Computed values

Q: What does r²SCAN+rVV10 give for GaCmI (P-3m1, trigonal)?
A: The ΔE_hull is 0.0 meV per atom, the cohesive energy of the solid is 3.98 eV per atom, the electronic density of states at the Fermi level N(E_F) is 0.07 per eV per atom, the band-structure Sommerfeld coefficient γ_band is 0.19 ×10⁻⁴ k_B/K per atom, the calculated density is 8.27 g/cm³ and the net magnetisation is 0.00 μB per formula unit.

Task: estimate the DFT (r2SCAN) result for dysprosium manganese silicide (DyMn2Si2) (I4/mmm, tetragonal).
Answer: ΔE_hull 0.0 meV per atom, electronic density of states at the Fermi level N(E_F) 0.38 per eV per atom, band-structure Sommerfeld coefficient γ_band 4.45 mJ/(mol K²), calculated density 6.94 g/cm³ and M_tot (excl. 4f) 0.00 μB per formula unit

Q: What does DFT (r2SCAN) give for lanthanum palladium phosphide (LaPd3P2) (C2/m, monoclinic)?
A: The ΔE_hull is 20 meV per atom, the cohesive energy of the solid is 4.83 eV per atom, the electronic density of states at the Fermi level N(E_F) is 0.42 per eV per atom, the band-structure Sommerfeld coefficient γ_band is 6.00 mJ/(mol K²) and the calculated density is 8.31 g/cm³.

Q: What does DFT (r2SCAN) give for palladium zinc arsenide (Pd8Zn2As) (Immm, orthorhombic)?
A: The ΔE_hull is 48 meV per atom, the cohesive energy of the solid is 3.87 eV per atom, the electronic density of states at the Fermi level N(E_F) is 0.33 per eV per atom, the band-structure Sommerfeld coefficient γ_band is 8.5 mJ/(mol K²) and the calculated density is 10.57 g/cm³.

Task: estimate the DFT (r2SCAN) result for Sc4Sb2AsP (P2/m).
Answer: ΔE_hull 29 meV per atom, cohesive energy of the solid 4.78 eV per atom, electronic density of states at the Fermi level N(E_F) 0.16 per eV per atom, band-structure Sommerfeld coefficient γ_band 2.96 mJ/(mol K²), calculated density 4.91 g/cm³ and heat of formation with spin-orbit effects included -1.354 eV per atom

Q: What does DFT (r2SCAN) give for platinum copper silicide (Pt6Cu5Si) (Cmmm, orthorhombic)?
A: The ΔE_hull is 11 meV per atom, the cohesive energy of the solid is 5.17 eV per atom, the electronic density of states at the Fermi level N(E_F) is 0.34 per eV per atom, the band-structure Sommerfeld coefficient γ_band is 9.7 mJ/(mol K²), the calculated density is 15.64 g/cm³ and the heat of formation with spin-orbit effects included is -0.297 eV per atom.

Q: What does DFT (r2SCAN) give for strontium lanthanum nickel silicide (SrLaNi4Si2) (P-6m2, hexagonal)?
A: The ΔE_hull is 15 meV per atom, the cohesive energy of the solid is 4.78 eV per atom, the electronic density of states at the Fermi level N(E_F) is 0.59 per eV per atom, the band-structure Sommerfeld coefficient γ_band is 11.04 mJ/(mol K²) and the calculated density is 6.01 g/cm³.

Q: What does DFT (r2SCAN) give for intermetallic Ca3Cu6Ga5 (Immm, orthorhombic)?
A: The ΔE_hull is 16 meV per atom, the cohesive energy of the solid is 3.46 eV per atom, the electronic density of states at the Fermi level N(E_F) is 0.37 per eV per atom, the band-structure Sommerfeld coefficient γ_band is 12.2 mJ/(mol K²) and the calculated density is 5.97 g/cm³.

Q: What does r²SCAN+rVV10 give for BaInBi4 (F-43m)?
A: The ΔE_hull is 125 meV per atom, the cohesive energy of the solid is 2.81 eV per atom, the electronic density of states at the Fermi level N(E_F) is 0.41 per eV per atom, the band-structure Sommerfeld coefficient γ_band is 5.82 mJ/(mol K²), the calculated density is 8.73 g/cm³ and the heat of formation with spin-orbit effects included is -0.321 eV per atom.

Task: estimate the DFT (r2SCAN) result for uranium chromium carbide (UCr4C4) (I4/m, tetragonal).
Answer: ΔE_hull 0.0 meV per atom, cohesive energy of the solid 5.68 eV per atom, electronic density of states at the Fermi level N(E_F) 0.37 per eV per atom, band-structure Sommerfeld coefficient γ_band 7.92 mJ/(mol K²), calculated density 8.39 g/cm³ and heat of formation with spin-orbit effects included -0.149 eV per atom

Task: estimate the DFT (r2SCAN) result for intermetallic LaNiIr2Al4 (R-3m, rhombohedral).
Answer: ΔE_hull 45 meV per atom, cohesive energy of the solid 5.48 eV per atom, electronic density of states at the Fermi level N(E_F) 0.39 per eV per atom, band-structure Sommerfeld coefficient γ_band 7.44 mJ/(mol K²), calculated density 8.39 g/cm³ and heat of formation with spin-orbit effects included -0.819 eV per atom

Task: estimate the DFT (r2SCAN) result for calcium gold zinc germanide (Ca2Au3Zn4Ge) (P-4m2, tetragonal).
Answer: ΔE_hull 67 meV per atom, cohesive energy of the solid 2.90 eV per atom, electronic density of states at the Fermi level N(E_F) 0.37 per eV per atom, band-structure Sommerfeld coefficient γ_band 8.8 mJ/(mol K²), calculated density 8.47 g/cm³ and heat of formation with spin-orbit effects included -0.489 eV per atom

Q: What does DFT (r2SCAN) give for intermetallic Ti2PdPtZn4 (P-4m2, tetragonal)?
A: The ΔE_hull is 44 meV per atom, the cohesive energy of the solid is 3.64 eV per atom, the electronic density of states at the Fermi level N(E_F) is 0.44 per eV per atom, the band-structure Sommerfeld coefficient γ_band is 8.40 mJ/(mol K²), the calculated density is 9.42 g/cm³ and the heat of formation with spin-orbit effects included is -0.505 eV per atom.

Q: What does DFT (r2SCAN) give for zirconium manganese selenide (Zr6MnSe2) (P-62m, hexagonal)?
A: The ΔE_hull is 46 meV per atom, the cohesive energy of the solid is 5.40 eV per atom, the electronic density of states at the Fermi level N(E_F) is 0.63 per eV per atom, the band-structure Sommerfeld coefficient γ_band is 13.32 mJ/(mol K²) and the calculated density is 7.11 g/cm³.

Q: What does DFT (r2SCAN) give for Cr5SiB2 (I4/mcm)?
A: The ΔE_hull is 27 meV per atom, the cohesive energy of the solid is 4.58 eV per atom, the electronic density of states at the Fermi level N(E_F) is 0.34 per eV per atom, the band-structure Sommerfeld coefficient γ_band is 6.48 mJ/(mol K²) and the calculated density is 6.15 g/cm³.

Task: estimate the DFT (r2SCAN) result for barium nickel antimonide (BaNi2Sb2) (I4/mmm, tetragonal).
Answer: ΔE_hull 20 meV per atom, cohesive energy of the solid 3.87 eV per atom, electronic density of states at the Fermi level N(E_F) 0.54 per eV per atom, band-structure Sommerfeld coefficient γ_band 6.40 mJ/(mol K²), calculated density 7.21 g/cm³ and heat of formation with spin-orbit effects included -0.579 eV per atom

Q: What does DFT (r2SCAN) give for bismuth rhodium sulfide (BiRhS2) (R-3m, rhombohedral)?
A: The ΔE_hull is 47 meV per atom, the cohesive energy of the solid is 3.88 eV per atom, the electronic density of states at the Fermi level N(E_F) is 0.14 per eV per atom, the band-structure Sommerfeld coefficient γ_band is 1.36 mJ/(mol K²), the calculated density is 7.15 g/cm³ and the heat of formation with spin-orbit effects included is -0.454 eV per atom.

Task: estimate the DFT (r2SCAN) result for Sc5Pd4Au (P4/mmm).
Answer: ΔE_hull 3 meV per atom, cohesive energy of the solid 4.89 eV per atom, electronic density of states at the Fermi level N(E_F) 0.67 per eV per atom, band-structure Sommerfeld coefficient γ_band 15.7 mJ/(mol K²), calculated density 7.74 g/cm³ and heat of formation with spin-orbit effects included -0.900 eV per atom

Q: What does r²SCAN+rVV10 give for Bi3As (Pmm2)?
A: The ΔE_hull is 66 meV per atom, the cohesive energy of the solid is 2.63 eV per atom, the electronic density of states at the Fermi level N(E_F) is 0.08 per eV per atom, the band-structure Sommerfeld coefficient γ_band is 0.76 mJ/(mol K²), the calculated density is 9.04 g/cm³ and the heat of formation with spin-orbit effects included is 0.066 eV per atom.

Q: What does DFT (r2SCAN) give for strontium carbide (SrC8) (Fddd, orthorhombic)?
A: The ΔE_hull is 2 meV per atom, the cohesive energy of the solid is 7.03 eV per atom, the electronic density of states at the Fermi level N(E_F) is 0.19 per eV per atom, the band-structure Sommerfeld coefficient γ_band is 3.96 mJ/(mol K²) and the calculated density is 2.97 g/cm³.

Q: What does DFT (r2SCAN) give for Ba3Sn5 (Cmcm)?
A: The ΔE_hull is 11 meV per atom, the cohesive energy of the solid is 3.52 eV per atom, the electronic density of states at the Fermi level N(E_F) is 0.46 per eV per atom, the band-structure Sommerfeld coefficient γ_band is 8.72 mJ/(mol K²), the calculated density is 5.86 g/cm³ and the heat of formation with spin-orbit effects included is -0.725 eV per atom.

Task: estimate the DFT (r2SCAN) result for Y2PtGe6 (Cmce).
Answer: ΔE_hull 0.0 meV per atom, cohesive energy of the solid 4.79 eV per atom, electronic density of states at the Fermi level N(E_F) 0.18 per eV per atom, band-structure Sommerfeld coefficient γ_band 3.78 mJ/(mol K²), calculated density 7.52 g/cm³ and heat of formation with spin-orbit effects included -0.656 eV per atom

Task: estimate the DFT (r2SCAN) result for intermetallic Ba3Mg7Al2 (R-3m, rhombohedral).
Answer: ΔE_hull 62 meV per atom, cohesive energy of the solid 2.19 eV per atom, electronic density of states at the Fermi level N(E_F) 0.63 per eV per atom, band-structure Sommerfeld coefficient γ_band 17.8 mJ/(mol K²) and calculated density 2.93 g/cm³

Task: estimate the r²SCAN+rVV10 result for GaSb4Te7 (P-3m1, trigonal).
Answer: ΔE_hull 40 meV per atom, cohesive energy of the solid 2.78 eV per atom, electronic density of states at the Fermi level N(E_F) 0.27 per eV per atom, band-structure Sommerfeld coefficient γ_band 7.8 mJ/(mol K²), calculated density 6.40 g/cm³ and heat of formation with spin-orbit effects included -0.131 eV per atom